- ordered Mg<sub>0.5</sub>Zn<sub>0.5</sub>Se (Pna2<sub>1</sub>, No. 33), fluorine incorporated on the selenium sublattice, under growth conditions most conducive to the defect, on the 4a site at (0.07, 0.62, 0.37): r²SCAN+rVV10 with HSE06 band edges E<sub>f</sub>(q = +1, E<sub>F</sub> = E<sub>VBM</sub>) -0.26 eV, E<sub>f</sub>(q = -1, E<sub>F</sub> = E<sub>VBM</sub>) 4.37 eV, E<sub>f</sub>(q = -2, E<sub>F</sub> = E<sub>VBM</sub>) 8.23 eV
- LaSrSbTe (R3m, No. 160), oxygen incorporated on the antimony sublattice, Δμ at the growth limit of lowest defect ΔH<sub>f</sub>: r²SCAN+rVV10 with HSE06 band edges E<sub>f</sub>(q = +1, E<sub>F</sub> = E<sub>VBM</sub>) 0.32 eV, E<sub>f</sub>(q = 0, E<sub>F</sub> = E<sub>VBM</sub>) 1.22 eV